Computed values

| formula | space group | case | functional | remark | result |
|---|---|---|---|---|---|
| CuCoPtS4 | Imma | holes | r2SCAN + SOC | The undoped crystal's own electrons and holes change the coefficient by 10 μV/K or more up to 10¹⁹ per cm³ at 600 K and up to 10²⁰ at 900 K, and the second set's often at heavier doping and lower temperature too. Those values, of which some even have their sign reversed, hang on the gap, and on giving electrons and holes the same relaxation time. r2SCAN usually makes a gap too narrow. HSE06 gives these bands a gap of 1.16 eV | thermopower S with 1e+18 carriers/cm³ at 600 K 102 μV K⁻¹; thermopower S with 1e+19 carriers/cm³ at 600 K 573 μV K⁻¹; thermopower S with 1e+20 carriers/cm³ at 600 K 394 μV K⁻¹; thermopower S with 1e+21 carriers/cm³ at 600 K 210 μV K⁻¹ |
| orthorhombic ScSbTe3 | No. 62 | positive charge carriers (holes) | HSE06 + SOC | - | thermopower S with 1e+18 carriers/cm³ at 600 K 602 μV K⁻¹; thermopower S with 1e+19 carriers/cm³ at 600 K 405 μV K⁻¹; thermopower S with 1e+20 carriers/cm³ at 600 K 217 μV K⁻¹; thermopower S with 1e+21 carriers/cm³ at 600 K 58 μV K⁻¹ |
| BiSb3Te6 | R3m | electrons | r2SCAN + SOC | The undoped crystal's own electrons and holes change the coefficient by 10 μV/K or more up to 10¹⁹ per cm³ at 300 K, up to 10¹⁹ at 600 K and up to 10²⁰ at 900 K, and the second set's often at heavier doping and lower temperature too. Those values, of which some even have their sign reversed, hang on the gap, and on giving electrons and holes the same relaxation time. r2SCAN usually makes a gap too narrow. HSE06 gives these bands a gap of 0.13 eV | thermopower S with 1e+18 carriers/cm³ at 600 K 76 μV K⁻¹; thermopower S with 1e+20 carriers/cm³ at 600 K -98 μV K⁻¹ |
| AgGeNbO5 | C2/c | electrons | r2SCAN + SOC | - | thermopower S with 1e+18 carriers/cm³ at 600 K -661 μV K⁻¹; thermopower S with 1e+19 carriers/cm³ at 600 K -463 μV K⁻¹; thermopower S with 1e+20 carriers/cm³ at 600 K -274 μV K⁻¹; thermopower S with 1e+21 carriers/cm³ at 600 K -121 μV K⁻¹ |
| 4H-SnSe2 | P63mc | holes | HSE06 + SOC | - | thermopower S with 1e+18 carriers/cm³ at 600 K 710 μV K⁻¹; thermopower S with 1e+19 carriers/cm³ at 600 K 512 μV K⁻¹; thermopower S with 1e+20 carriers/cm³ at 600 K 318 μV K⁻¹; thermopower S with 1e+21 carriers/cm³ at 600 K 149 μV K⁻¹ |
| triclinic Sr(OH)Cl·4H2O | No. 2 | positive charge carriers (holes) | r2SCAN + SOC | The holes are so heavy that they may hop rather than move in bands, which the calculation assumes | thermopower S with 1e+18 carriers/cm³ at 600 K 826 μV K⁻¹; thermopower S with 1e+19 carriers/cm³ at 600 K 628 μV K⁻¹; thermopower S with 1e+20 carriers/cm³ at 600 K 429 μV K⁻¹; thermopower S with 1e+21 carriers/cm³ at 600 K 231 μV K⁻¹ |
| KVO2(SeO4)·3H2O | P21 | holes | r2SCAN + SOC | The holes are so heavy that they may hop rather than move in bands, which the calculation assumes | thermopower S with 1e+18 carriers/cm³ at 600 K 800 μV K⁻¹; thermopower S with 1e+19 carriers/cm³ at 600 K 602 μV K⁻¹; thermopower S with 1e+20 carriers/cm³ at 600 K 403 μV K⁻¹; thermopower S with 1e+21 carriers/cm³ at 600 K 199 μV K⁻¹ |
| rutile germanium oxide | - | electron carriers | r2SCAN + SOC | - | thermopower S with 1e+18 carriers/cm³ at 600 K -414 μV K⁻¹; thermopower S with 1e+19 carriers/cm³ at 600 K -223 μV K⁻¹; thermopower S with 1e+20 carriers/cm³ at 600 K -76 μV K⁻¹ |